First-principles data

Crystal & Space group & Case & Theory & Remark & Result \\
\hline
Cs$_{2}$Rb$_{3}$SrBr$_{6}$ & C2/m, #12 & - & r2SCAN+rVV10 & - & ρ × λ (worst axis) 116 ×10⁻¹⁶ Ω m² \\
CaCrTeO$_{6}$ & P$\bar{3}$1c, #163 & - & r2SCAN & - & cell volume per atom 12.5 Å^3/atom \\
YScO2Se & P21/m & O vacancy, site 2e at 0.97 0.25 0.1 & r2SCAN with HSE06 band edges & further charges may be stable & full width at half maximum of the emission band at 300 K for hole capture at charge +1 0.64 eV \\
Pt2HfO6 & Cmmm & - & HSE06 & - & calculated band-gap energy 1.79 eV \\
Li$_{4}$TaNb$_{3}$O$_{12}$ & R3, #146 & - & r2SCAN & - & maximum phonon wavenumber 898 cm-1; phonon band center 374 cm-1; Debye temperature from the mean phonon frequency 718 K; widest phononic band gap 162 cm-1; E$_{ZPE}$ 69.6 meV per atom; mass-specific isochoric heat capacity at 298 K 0.554 kJ/(kg K) \\
CuMg$_{2}$InS$_{4}$ & I$\bar{4}$2m, #121 & - & r2SCAN with spin–orbit coupling & - & undoped thermopower S at 900 K with relaxation time inversely proportional to the DOS -765 μV/K \\
Bi$_{4}$SnS$_{7}$ & Cm, #8 & - & r2SCAN+rVV10 shifted to the HSE06 gap & - & calculated offset of the absorption onset above the band gap 0.09 eV; threshold energy for direct absorption of 10 per micrometer 1.30 eV; direct-transition absorption coefficient α(589 nm) 31 per μm; ideal solar cell efficiency η (thickness L = 0.5 μm, direct absorption) 22.4 % \\
NbW$_{4}$Mo$_{2}$ & Cm, #8 & +3% biaxial strain in the (001) plane, other dimensions held & SevenNet-0 (machine-learned potential) & - & energy relative to the unstrained structure 48.27 meV per atom; average in-plane normal stress (+ tensile, − compressive) 14.51 GPa \\
Cu3TaS3Te & R3m & +1% uniaxial strain along [1-100] & r2SCAN & - & cell volume per atom 22.2 Å^3/atom \\
CuScAs2O7 & C2 & - & r2SCAN shifted to the HSE06 gap & - & refractive index n (λ → ∞) 1.91; high-frequency relative permittivity 3.65; RI at 589 nm 1.99; birefringence in the long-wavelength limit 0.156; birefringence at a wavelength of 589 nm 0.224; threshold energy for direct absorption of 1 per micrometer 2.61 eV \\
RbAu & Pm-3m & (100) surface, ending in half a plane of Rb over Au & r2SCAN & The ionisation energy lies outside the usual range, so it may be wrong & surface energy σ 0.35 J/m2 \\
Bi (0001)/ML ZrS$_{2}$ junction & - & - & r2SCAN+rVV10 & - & rigid work of separation 0.341 J/m2; vertical distance between the monolayer and the surface 3.084 Å; work function Φ of the contact 4.038 eV; change in E$_{vac}$ after adding the 2D layer 1.212 eV \\
ordered HgTe$_{0.75}$Se$_{0.25}$ & Pmn2$_{1}$, #31 & - & HSE06 with spin–orbit coupling & - & undoped electrical conductivity over relaxation time along the a axis at 300 K 0.56 ×10¹⁸ per Ω m s; undoped electrical conductivity over relaxation time along the a axis at 600 K 1.5 ×10¹⁸ per Ω m s; undoped electrical conductivity over relaxation time along the a axis at 900 K 2.7 ×10¹⁸ per Ω m s; σ$_{b}$/τ (undoped, 300 K) 0.50 ×10¹⁸ per Ω m s; σ$_{b}$/τ (undoped, 600 K) 1.4 ×10¹⁸ per Ω m s; σ$_{b}$/τ (undoped, 900 K) 2.6 ×10¹⁸ per Ω m s \\
InNbF$_{6}$ & Fm$\bar{3}$m, #225 & - & PET-MAD-S 1.6 (machine-learned potential) & - & lowest ω$_{opt}$(Γ) (< 0 if imaginary) -34.99 cm-1 \\
SmRhSi$_{3}$ & I4mm, #107 & - & r2SCAN & - & volume-normalised absorption cross-section of a small spherical particle in water over 400–700 nm 12 μm²/μm³; volume-normalised absorption cross-section of a small spherical particle in water over 700–1350 nm 4.7 μm²/μm³ \\
AgSe & Pa$\bar{3}$, #205 & temperature: 300, bands: hse06, carriers: holes, doping: 19 & AMSET without the carriers' screening of phonons (r2SCAN's bands fitted to HSE06's, with spin-orbit coupling) & - & thermoelectric power from AMSET for 10¹⁹ holes/cm³ at 300 K 549 μV/K; AMSET power factor S²σ at optimal hole doping at 300 K 17.0 μW/(cm K²); peak thermoelectric power factor (PF) for holes along the most favorable axis calculated with AMSET at 300 K 17.0 μW/(cm K²); ratio of the maximum p-type power factor along the best axis to the worst-axis power factor at the same carrier concentration (AMSET, 300 K) 1.0; p-type zT_max at 300 K for an assumed κ$_{lat}$ 0.44 \\
V3Ni4Pt & I4/mmm & - & r2SCAN & metallic, and in good metals electrons carry most of the heat & ratio of bulk modulus to shear modulus 2.36; longitudinal acoustic velocity 5.95 km/s; speed of sound (transverse waves) 3.09 km/s; mean sound velocity v$_{m}$ 3.46 km/s; Θ$_{D}$ 450 K; theoretical minimum κ$_{L}$ 1.3 W m-1 K-1 \\
TeSe$_{2}$ & Cmmm, #65 & - & r2SCAN+rVV10 & - & ΔE$_{f}$ 0.08 eV per atom \\
YMnB & P4/nmm, #129 & - & r2SCAN & - & ρ 5.11 g/cm³; decomposition energy (negative if stable) 50 meV per atom; energy of cohesion 4.83 eV per atom; density of states at the Fermi level 0.53 per eV per atom \\
Ca$_{2}$ZnCdAs$_{2}$ & P2/m, #10 & - & PBEsol & - & ΔE$_{f}$ -0.72 eV per atom \\
NaLaSn$_{2}$(P$_{2}$S$_{6}$)$_{2}$ & P1, #1 & - & SCAN & - & ρ 3.24 g/cm³ \\
TaNi$_{5}$ & P$\bar{6}$2m, #189 & - & HSE06 & - & lowest ω$_{opt}$(Γ) (< 0 if imaginary) 129.8 cm-1 \\
YAg$_{3}$ & Pm$\bar{3}$n, #223 & - & r2SCAN & - & ΔE$_{f}$ -0.23 eV per atom \\
scheelite-type calcium molybdenum oxide & I4$_{1}$/a, #88 & (001) facet, on: anion & r2SCAN+U & - & E$_{ads}$(H) on an anion 0.15 eV \\